rVV10 gives Sb4Se3 [#62] (remark: without LO-TO splitting) a highest-frequency Γ mode without LO–TO splitting of 194 1/cm.

DFT-r2SCAN gives V3Mn4Ge [#47] a magnetic moment per atom of 0.63 Bohr magnetons per atom.

DFT-r2SCAN predicts that beta-zinc borate phosphate has an electron effective mass for density of states calculations of 0.45 m_e, an effective conduction band density of states (300 K) of 7.6e+18 cm⁻³, an energy separation between the two lowest conduction bands of 0.85 eV, a hole effective mass mh* of 11 m_e, a density of states effective mass of holes of 9.4 m_e and a Nv at 300 K of 7.2e+20 cm⁻³.

RPBE gives ZrNb2C3 [#71] a DFT-RPBE adsorption energy E_ads of N of 0.13 eV.